Calculated properties

Q: What does HSE06 give for substitutional Pt on the Au site at the Au(001)/β-Ga2O3(100) interface (2.83×10¹⁴ cm⁻²) (remark: an idealized interface; the same calculation in r2SCAN failed its lab check on Si and Ge)?
A: The interfacial segregation energy (Au bulk reference) is 0.07 eV and the change in n-type Schottky barrier height (doped − undoped) is -0.02 eV.

Task: estimate the r2SCAN result for Te replacing As at the interface between Al0.5Ga0.5As and the GaAs(001) substrate (0.78×10¹⁴ cm⁻²).
Answer: impurity segregation energy (interface minus bulk GaAs) 0.01 eV and impurity segregation energy (interface minus bulk Al0.5Ga0.5As) -0.04 eV

Task: estimate the r2SCAN result for S in place of Si at the interface of SiO2 on Si(110), abrupt model (1.59×10¹⁴ per cm²) (remark: another sort of site lies lower; an idealized interface; this method failed its lab check).
Answer: interfacial segregation energy (Si bulk reference) -1.84 eV and dopant-induced potential step at the SiO2/Si interface (positive when SiO2 bands rise relative to Si) -0.51 eV

Task: estimate the r2SCAN result for Au(001) contact on β-Ga2O3(100) with Ga replaced by Sn at the interface (2.83×10¹⁴ cm⁻²) (remark: a lone dopant may differ; an idealized interface; this method failed its lab check on Si and Ge).
Answer: E_seg from bulk β-Ga2O3 -1.57 eV and change in n-type Schottky barrier height (doped − undoped) 0.40 eV